- rhombohedral InGeTe3 [R-3], holes: HSE06 + spin-orbit coupling Seebeck coefficient S at T = 900 K and doping concentration 1e+18 cm⁻³ 518 uV/K, Seebeck coefficient S at T = 900 K and doping concentration 1e+19 cm⁻³ 451 uV/K, Seebeck coefficient S at T = 900 K and doping concentration 1e+20 cm⁻³ 266 uV/K, Seebeck coefficient S at T = 900 K and doping concentration 1e+21 cm⁻³ 110 uV/K
- orthorhombic Sr4ZrTi3O12 [Pmmm], electrons: HSE06 + spin-orbit coupling Seebeck coefficient S at T = 900 K and doping concentration 1e+18 cm⁻³ -740 uV/K, Seebeck coefficient S at T = 900 K and doping concentration 1e+19 cm⁻³ -542 uV/K, Seebeck coefficient S at T = 900 K and doping concentration 1e+20 cm⁻³ -345 uV/K, Seebeck coefficient S at T = 900 K and doping concentration 1e+21 cm⁻³ -159 uV/K